When Ti5ReO12 (space group P-1) is calculated with r2SCAN+U, the magnetic moment is 0.00 μB/formula unit.
When KCuTh(CN2)3 (space group P6_3) is calculated with r2SCANh, the magnetic moment is 0.00 μB/formula unit.
We ran r2SCAN+rVV10 on CuGaTeS (space group Cc) and found that its magnetic moment is 0.00 μB/formula unit.
When La3Y2Bi3 (space group P6_3/mcm) is calculated with r2SCAN+rVV10 (remark: the magnetic order is undecided), the magnetic moment is 0.00 μB/formula unit.
When Hf2NbMn3 (space group R-3m) is calculated with HSE03 (remark: another spin order may be lower), the magnetic moment is 6.60 μB/formula unit.
When Tl2CrBr4 (space group P4/mmm) is calculated with DFT-r2SCAN, the magnetic moment is 0.00 μB/formula unit.
We ran r2SCAN+rVV10 on KNbO2 (space group Cm) and found that its magnetic moment is 0.00 μB/formula unit.
We ran PBEsol+SOC on CeAg3Sb2 (space group P-3m1) (remark: another spin order may be lower) and found that its magnetic moment is 0.90 μB/formula unit.
When Li4CaZn2 (space group R-3m) is calculated with DFT-r2SCAN, the magnetic moment is 0.00 μB/formula unit.
When CaLuSi2 (space group Pmmn) is calculated with DFT-r2SCAN, the magnetic moment is 0.00 μB/formula unit.
When RbGdTi2O6 (space group Cmc2_1) is calculated with DFT-r2SCAN, the magnetic moment is 0.00 μB/formula unit.
When RbInO2 (space group R-3m) is calculated with DFT-r2SCAN, the magnetic moment is 0.00 μB/formula unit.
We ran DFT-r2SCAN on BaPd2Hg2 (space group I4/mmm) and found that its magnetic moment is 0.00 μB/formula unit.
When YMnC (space group P4_2/nnm) is calculated with DFT-r2SCAN, the magnetic moment is 0.00 μB/formula unit.
When Cu2GaAlSe4 (space group I-4) is calculated with DFT-r2SCAN, the magnetic moment is 0.00 μB/formula unit.
We ran DFT-r2SCAN on MgCo4ZnB4 (space group P2/c) and found that its magnetic moment is 0.00 μB/formula unit.